Simulation summary

crystal & space group & theory & result \\
\hline
tetragonal GdIn$_{5}$Ni & P4/mmm & r²SCAN & volume of the conventional unit cell (Z = 1) 157.1 Å³ \\
Ac2OsSiAs & P4/nmm & r²SCAN & volume of the conventional unit cell 550.4 Å³; number of formula units Z 4; volume per atom 27.52 Å³ \\